First-principles data

Hf6CoPd2 (Amm2)
functional: HSEsol
DOS within ~0.2 eV of EF: 0.797 states/eV per atom

Au₃Pd₃V₂ (Fmmm, orthorhombic)
functional: DFT (PBEsol)
DOS within ~0.2 eV of EF: 1.131 states/eV per atom
spin polarisation near the Fermi level: 93.02 %
Voigt–Reuss–Hill shear modulus: 65.27 GPa
E_VRH: 175.4 GPa
largest local magnetic moment (spin contribution): 2.224 μB
Poisson's ratio (Hill): 0.343

CTe₂ (Cmce, orthorhombic), at 4 GPa
functional: rVV10
DOS within ~0.2 eV of EF: 0.171 states/eV per atom

YSc2GaC (P4/mmm)
functional: LAK
DOS within ~0.2 eV of EF: 0.135 states/eV per atom

AlAu₂CaGa (I-4m2, tetragonal), (100) facet, 4.1 Å film
functional: AM05
DOS within ~0.2 eV of EF: 0.876 states/eV per atom

CuPd₂Sn₄ (R-3m, rhombohedral), +1.8% shear strain between [0001] and [1-100]
functional: DFT (PBEsol)
DOS within ~0.2 eV of EF: 0.367 states/eV per atom
energy difference ΔE with respect to the unstrained lattice: 0.809 meV/atom
τ: 0.707 GPa

Hf3Mo2C2N3 (R3m), at 5 GPa
functional: DFT (r2SCAN)
DOS within ~0.2 eV of EF: 0.352 states/eV per atom

AlHfSc (P6₃/mmc, hexagonal)
functional: hybrid DFT (HSE06)
DOS within ~0.2 eV of EF: 1.108 states/eV per atom

MnP-type IrSi (Pnma)
functional: OFR2
remark: doubtful: the average over energy may be far from the value at the Fermi level itself, and can even change the other way
DOS within ~0.2 eV of EF: 0.465 states/eV per atom

Pt₂Ta (I4/mmm, tetragonal)
functional: DFT (r2SCAN)
DOS within ~0.2 eV of EF: 0.376 states/eV per atom
⟨vF⟩: 5.543 10⁵ m/s

Al₂Cu₄NiTi (Pmmm, orthorhombic), +2% biaxial strain in the (010) plane, other dimensions held
functional: hybrid DFT (HSE06)
DOS within ~0.2 eV of EF: 0.416 states/eV per atom

MgTi2Au3 (P4/mmm)
functional: hybrid DFT (HSE06)
DOS within ~0.2 eV of EF: 0.486 states/eV per atom
spin polarisation near the Fermi level: 14.62 %
largest local magnetic moment (spin contribution): 0.892 μB